Simulation summary

According to DFT (r2SCAN), Sc$_{2}$Mg$_{2}$Ag [I4/mmm] has an electron–phonon coupling constant λ of 0.39, a percentage of the electron-phonon coupling constant λ from the three lowest branches of 56 %, a superconducting transition temperature of 0.12 K, an anisotropic T$_{c}$ of 0.14 K, a McMillan T$_{c}$ of 0.16 K and a T$_{c}$^AD of 0.16 K.

According to DFT (r2SCAN), Pd$_{2}$AgZn [P4/mmm] has an electron–phonon coupling constant λ of 0.11, a percentage of the electron-phonon coupling constant λ from the three lowest branches of 41 %, a superconducting transition temperature of 0.00 K, an anisotropic T$_{c}$ of 0.00 K, a Sommerfeld constant γ including the electron-phonon factor (1 + λ) of 2.4 mJ/(K² mol of formula units) and a D(E$_{F}$) including both spins of 0.23 per eV per atom.

According to PBEsol + SOC, D019 WIr$_{3}$ has an electron–phonon coupling constant λ of 0.36, a percentage of the electron-phonon coupling constant λ from the three lowest branches of 11 %, a superconducting transition temperature of 0.16 K, an anisotropic T$_{c}$ of 0.17 K, a McMillan T$_{c}$ of 0.18 K and a T$_{c}$^AD of 0.18 K.

According to DFT (r2SCAN), Nb$_{5}$Si$_{3}$B [P6$_{3}$/mcm] has an electron–phonon coupling constant λ of 0.47, a percentage of the electron-phonon coupling constant λ from the three lowest branches of 7 %, a superconducting transition temperature of 1.3 K, an anisotropic T$_{c}$ of 1.4 K, a McMillan T$_{c}$ of 1.5 K and a T$_{c}$^AD of 1.5 K.

According to DFT (r2SCAN), SrAu$_{2}$Al$_{2}$ [P4/nmm] has an electron–phonon coupling constant λ of 0.51, a percentage of the electron-phonon coupling constant λ from the three lowest branches of 34 %, a superconducting transition temperature of 0.69 K, an anisotropic T$_{c}$ of 0.72 K, a McMillan T$_{c}$ of 0.87 K and a T$_{c}$^AD of 0.89 K.

According to DFT (r2SCAN), BaNiSn$_{3}$ [I4mm] has an electron–phonon coupling constant λ of 0.33, a percentage of the electron-phonon coupling constant λ from the three lowest branches of 25 %, a superconducting transition temperature of 0.00 K, an anisotropic T$_{c}$ of 0.00 K, a Sommerfeld constant γ including the electron-phonon factor (1 + λ) of 6.2 mJ/(K² mol of formula units) and a D(E$_{F}$) including both spins of 0.40 per eV per atom.

According to DFT (r2SCAN), CaNiCu [Imma] has an electron–phonon coupling constant λ of 0.17, a percentage of the electron-phonon coupling constant λ from the three lowest branches of 34 %, a superconducting transition temperature of 0.00 K, an anisotropic T$_{c}$ of 0.00 K, a Sommerfeld constant γ including the electron-phonon factor (1 + λ) of 2.7 mJ/(K² mol of formula units) and a D(E$_{F}$) including both spins of 0.33 per eV per atom.

According to DFT (PBEsol), MnNb$_{3}$S$_{6}$ [P6$_{3}$22] has an electron-phonon coupling strength in the minority spin channel of 0.049 and a λ$_{tr}$ (minority spin) of 0.056.

According to DFT (r2SCAN), CaCoIrSi$_{2}$ [I$\bar{4}$m2] has an electron–phonon coupling constant λ of 0.20, a percentage of the electron-phonon coupling constant λ from the three lowest branches of 32 %, a superconducting transition temperature of 0.00 K, an anisotropic T$_{c}$ of 0.00 K, a Sommerfeld constant γ including the electron-phonon factor (1 + λ) of 4.1 mJ/(K² mol of formula units) and a D(E$_{F}$) including both spins of 0.29 per eV per atom.

At the DFT (PBEsol) level, uranium monobismuthide [R$\bar{3}$m] shows an electron-phonon coupling strength in the minority spin channel of 0.18 and a λ$_{tr}$ (minority spin) of 0.21.

According to PBEsol + SOC, yttrium tritelluride [Cmcm] has an electron–phonon coupling constant λ of 0.35, a percentage of the electron-phonon coupling constant λ from the three lowest branches of 13 %, a superconducting transition temperature of 0.00 K, an anisotropic T$_{c}$ of 0.19 K, a Sommerfeld constant γ including the electron-phonon factor (1 + λ) of 3.2 mJ/(K² mol of formula units) and a D(E$_{F}$) including both spins of 0.25 per eV per atom.

According to DFT (r2SCAN), BaAuZn$_{2}$Ge [I4mm] has an electron–phonon coupling constant λ of 0.47, a percentage of the electron-phonon coupling constant λ from the three lowest branches of 48 %, a superconducting transition temperature of 0.48 K, an anisotropic T$_{c}$ of 0.51 K, a McMillan T$_{c}$ of 0.56 K and a T$_{c}$^AD of 0.57 K.